With PET-OMat-S (machine-learned potential), we obtain for B5NAs4 in Imm2 a lowest zone-center optical phonon frequency (negative if imaginary) of -334.6 cm-1. With HSE06, we obtain for La2NiGe3 in Pmm2 a lowest zone-center optical phonon frequency (negative if imaginary) of 44.07 cm-1. Calculations on Al5N2As3 in R3m (on the lattice of Ga5N2As3) with PBEsol yield a lowest zone-center optical phonon frequency (negative if imaginary) of 52.61 cm-1. With PBEsol, we obtain for SrFe2O6 in P-31m (remark: not the ground state) a lowest zone-center optical phonon frequency (negative if imaginary) of 90.87 cm-1. Calculations on WO3 in P21/c (+3.6% shear strain between [001] and [010]) with r2SCAN yield a lowest zone-center optical phonon frequency (negative if imaginary) of 52.24 cm-1. Calculations on Cu2SiSeTe2 in Cmc21 with PBEsol yield a lowest zone-center optical phonon frequency (negative if imaginary) of 39.61 cm-1, a κ_l,avg (300 K) of 6.022 W/m·K and an average κ_L at room temperature (isotopically pure) of 6.144 W/m·K. Calculations on InAl3P2As2 in Cm with r2SCAN yield a lowest zone-center optical phonon frequency (negative if imaginary) of 67.94 cm-1. Calculations on InGaB₂N₃Sb in Cm with PBEsol yield a lowest zone-center optical phonon frequency (negative if imaginary) of 29.98 cm-1. Calculations on TiZrSnS₆ in Cm ((001) biaxial strain, ε_∥ = +1.6%, ε_⊥ = 0) with MACE-MPA-0+D3(BJ) (machine-learned potential) yield a lowest zone-center optical phonon frequency (negative if imaginary) of -89.34 cm-1. Calculations on CdVO3 in Cmcm with r2SCAN yield a lowest zone-center optical phonon frequency (negative if imaginary) of 58.88 cm-1. Calculations on Hg2SeTe in P3m1 with r2SCAN yield a lowest zone-center optical phonon frequency (negative if imaginary) of 15.68 cm-1. With PET-OMAD-S (machine-learned potential), we obtain for MgTa₂C in R3̄m a lowest zone-center optical phonon frequency (negative if imaginary) of 132.1 cm-1.